DFT results

When a (110) slab of Zr2RuZn (P4/mmm, #123) (4.6 Å thick layer) is calculated with PBEsol+DMFT, the γ is 10.872 mJ/(mol K²).

When W2C (P-31m) is calculated with r²SCAN, the C_V at 50 K is 18.3 J/(mol K), the C_V at 100 K is 37.2 J/(mol K), the C_V at 200 K is 50.7 J/(mol K), the C_V at 298 K is 59.4 J/(mol K), the C_V at 600 K is 69.6 J/(mol K) and the C_V at 1000 K is 72.9 J/(mol K).

We ran r²SCAN on NbWSi4 (C2/m, #12) and found that its energy above the convex hull is 49 meV/atom, its cohesive energy (E_coh) is 5.89 eV atom⁻¹, its DOS at E_F is 0.25 per eV per atom, its unrenormalized Sommerfeld coefficient γ_0 is 3.48 mJ/(mol K²), its density is 7.69 g/cm³ and its ΔE_f with SOC is -0.363 eV atom⁻¹.

When UB4O8 (C2/c, #15) is calculated with r2SCAN+U, the C_V at 50 K is 16 J/(mol K), the C_V at 100 K is 47 J/(mol K), the C_V at 200 K is 113 J/(mol K), the C_V at 298 K is 169 J/(mol K), the C_V at 600 K is 261 J/(mol K) and the C_V at 1000 K is 298 J/(mol K).

When TlBa3US6 (R-3c, #167) is calculated with r2SCAN+rVV10, the phonon entropy at 50 K is 72 J/(mol K), the phonon entropy at 100 K is 176 J/(mol K), the phonon entropy at 200 K is 330 J/(mol K), the phonon entropy at 298 K is 432 J/(mol K), the phonon entropy at 600 K is 618 J/(mol K) and the phonon entropy at 1000 K is 758 J/(mol K).

We ran PBEsol, harmonic on SbPO4 (antimony(III) phosphate) (P2_1/m, #11) and found that its top-to-bottom frequency ratio of the lowest-lying gap in the PBEsol phonon spectrum (1 when there is no gap) is 1.03, its zero-point vibrational energy calculated with PBEsol is 81.6 meV/atom and its vibrational contribution to the entropy at T = 298 K from DFT-PBEsol is 121.2 J/(mol K).

We ran PET-OMAD-S (machine-learned potential) on L12 HfIr3 and found that its average linear thermal expansion coefficient at 300 K is 7.348 ppm/°C, its thermodynamic Grüneisen parameter γ_th at 300 K is 2.274, its C_P(T = 300 K) is 97.56 J/(mol K) and its S_298.15 is 146.60 J/(mol K).

We ran r2SCAN, harmonic, at constant volume on Fe3GaGe2 (P6/mmm, #191) and found that its constant-volume heat capacity at 298 K (r2SCAN, harmonic approximation) is 137.4 J/(mol K).

When CrTi3Se6 (R-3, #148) is calculated with r²SCAN, the energy above the convex hull is 0.0 meV/atom, the cohesive energy (E_coh) is 4.50 eV atom⁻¹, the DOS at E_F is 0.48 per eV per atom, the unrenormalized Sommerfeld coefficient γ_0 is 11.4 mJ/(mol K²) and the density is 5.41 g/cm³.

We ran PBEsol+DMFT on Nb2TaVGe4Sb4 (I4mm, #107) and found that its γ is 11.86 mJ/(mol K²).

When VW3Mo2 (Cmmm) is calculated with r²SCAN, the energy above the convex hull is 19 meV/atom, the cohesive energy (E_coh) is 6.70 eV atom⁻¹, the DOS at E_F is 0.45 per eV per atom, the unrenormalized Sommerfeld coefficient γ_0 is 6.42 mJ/(mol K²), the density is 14.29 g/cm³ and the ΔE_f with SOC is -0.052 eV atom⁻¹.

When Zn2InCr3S8 (R-3m) is calculated with r²SCAN, the phonon entropy at 50 K is 24 J/(mol K), the phonon entropy at 100 K is 95 J/(mol K), the phonon entropy at 200 K is 246 J/(mol K), the phonon entropy at 298 K is 363 J/(mol K), the phonon entropy at 600 K is 592 J/(mol K) and the phonon entropy at 1000 K is 767 J/(mol K).